| compound | symmetry | method | result |
|---|---|---|---|
| Sr$_3$BiS$_4$ | I4/mmm | r2SCAN+rVV10 | hull distance 94 meV per atom; cohesive energy E$_c$ 4.46 eV atom⁻¹; electronic DOS g(E$_F$) 0.12 per eV per atom; Sommerfeld parameter γ from the bare DOS at E$_F$ 2.24 mJ/(mol K²); mass density 4.63 g/cm³; ΔE$_f$ with SOC -1.892 eV atom⁻¹ |
| YPt$_2$Ge$_2$ | P4/nmm | DFT (r2SCAN) | hull distance 16 meV per atom; cohesive energy E$_c$ 5.58 eV atom⁻¹; electronic DOS g(E$_F$) 0.50 per eV per atom; Sommerfeld parameter γ from the bare DOS at E$_F$ 5.90 mJ/(mol K²); mass density 11.25 g/cm³; ΔE$_f$ with SOC -0.918 eV atom⁻¹ |
| La4BiAsTe2 | P2/m | r2SCAN+rVV10 | hull distance 20 meV per atom; cohesive energy E$_c$ 5.17 eV atom⁻¹; electronic DOS g(E$_F$) 0.47 per eV per atom; Sommerfeld parameter γ from the bare DOS at E$_F$ 8.80 mJ/(mol K²); mass density 6.81 g/cm³; ΔE$_f$ with SOC -1.726 eV atom⁻¹ |
| Mg$_3$Rh$_2$Cu$_3$ | Pmmm | DFT (r2SCAN) | hull distance 59 meV per atom; cohesive energy E$_c$ 3.70 eV atom⁻¹; electronic DOS g(E$_F$) 0.26 per eV per atom; Sommerfeld parameter γ from the bare DOS at E$_F$ 4.96 mJ/(mol K²); mass density 6.96 g/cm³ |
| La$_2$Rh$_4$GeSb$_3$ | P$\bar{4}$m2 | DFT (r2SCAN) | hull distance 13 meV per atom; cohesive energy E$_c$ 5.06 eV atom⁻¹; electronic DOS g(E$_F$) 0.50 per eV per atom; Sommerfeld parameter γ from the bare DOS at E$_F$ 11.9 mJ/(mol K²); mass density 8.91 g/cm³; ΔE$_f$ with SOC -0.943 eV atom⁻¹ |
| InF (indium(I) fluoride) | P4/nmm | r2SCAN+rVV10 | hull distance 23 meV per atom; cohesive energy E$_c$ 3.64 eV atom⁻¹; electronic DOS g(E$_F$) 0.08 per eV per atom; Sommerfeld parameter γ from the bare DOS at E$_F$ 0.36 mJ/(mol K²); mass density 6.03 g/cm³ |
| Ti$_5$Ta$_2$Nb$_5$ | C2/m | DFT (r2SCAN) | hull distance 44 meV per atom; cohesive energy E$_c$ 5.92 eV atom⁻¹; electronic DOS g(E$_F$) 1.35 per eV per atom; Sommerfeld parameter γ from the bare DOS at E$_F$ 38.3 mJ/(mol K²); mass density 8.34 g/cm³; ΔE$_f$ with SOC 0.040 eV atom⁻¹ |
| Sn$_4$TeSe$_4$ | I4/m | r2SCAN+rVV10 | hull distance 61 meV per atom; cohesive energy E$_c$ 3.38 eV atom⁻¹; electronic DOS g(E$_F$) 0.41 per eV per atom; Sommerfeld parameter γ from the bare DOS at E$_F$ 8.73 mJ/(mol K²); mass density 5.99 g/cm³; ΔE$_f$ with SOC -0.357 eV atom⁻¹ |
| La$_4$BiPSe$_2$ | P2/m | r2SCAN+rVV10 | hull distance 53 meV per atom; cohesive energy E$_c$ 5.47 eV atom⁻¹; electronic DOS g(E$_F$) 0.43 per eV per atom; Sommerfeld parameter γ from the bare DOS at E$_F$ 8.16 mJ/(mol K²); mass density 6.59 g/cm³; ΔE$_f$ with SOC -1.911 eV atom⁻¹ |
| Ca$_2$LaZn$_3$ | Cmmm | DFT (r2SCAN) | hull distance 27 meV per atom; cohesive energy E$_c$ 2.36 eV atom⁻¹; electronic DOS g(E$_F$) 0.67 per eV per atom; Sommerfeld parameter γ from the bare DOS at E$_F$ 9.48 mJ/(mol K²); mass density 4.56 g/cm³ |
| Y$_5$AlSn$_2$ | I4/mcm | DFT (r2SCAN) | hull distance 97 meV per atom; cohesive energy E$_c$ 4.45 eV atom⁻¹; electronic DOS g(E$_F$) 0.63 per eV per atom; Sommerfeld parameter γ from the bare DOS at E$_F$ 11.84 mJ/(mol K²); mass density 5.17 g/cm³; ΔE$_f$ with SOC -0.608 eV atom⁻¹ |
| WFe$_2$Ni | I$\bar{4}$m2 | DFT (r2SCAN) | hull distance 203 meV per atom; cohesive energy E$_c$ 5.34 eV atom⁻¹; electronic DOS g(E$_F$) 0.57 per eV per atom; Sommerfeld parameter γ from the bare DOS at E$_F$ 5.40 mJ/(mol K²); mass density 12.17 g/cm³; ΔE$_f$ with SOC 0.150 eV atom⁻¹ |
| Mg$_6$PdBi$_3$ | P2$_1$/m | r2SCAN+rVV10 | hull distance 141 meV per atom; cohesive energy E$_c$ 2.54 eV atom⁻¹; electronic DOS g(E$_F$) 0.19 per eV per atom; Sommerfeld parameter γ from the bare DOS at E$_F$ 4.4 mJ/(mol K²); mass density 5.68 g/cm³; ΔE$_f$ with SOC -0.230 eV atom⁻¹ |
| Co$_3$AlSi$_5$ | C2/c | DFT (r2SCAN) | hull distance 32 meV per atom; cohesive energy E$_c$ 4.95 eV atom⁻¹; electronic DOS g(E$_F$) 0.43 per eV per atom; Sommerfeld parameter γ from the bare DOS at E$_F$ 9.18 mJ/(mol K²); mass density 4.94 g/cm³ |
| TaMnCoRu | F$\bar{4}$3m | DFT (r2SCAN) | hull distance 28 meV per atom; cohesive energy E$_c$ 5.86 eV atom⁻¹; electronic DOS g(E$_F$) 0.25 per eV per atom; Sommerfeld parameter γ from the bare DOS at E$_F$ 2.36 mJ/(mol K²); mass density 11.69 g/cm³; ΔE$_f$ with SOC -0.318 eV atom⁻¹ |
| AcAg$_2$ | P6/mmm | DFT (r2SCAN) | hull distance 0.0 meV per atom; cohesive energy E$_c$ 3.41 eV atom⁻¹; electronic DOS g(E$_F$) 0.54 per eV per atom; Sommerfeld parameter γ from the bare DOS at E$_F$ 3.81 mJ/(mol K²); mass density 9.03 g/cm³; ΔE$_f$ with SOC -0.321 eV atom⁻¹ |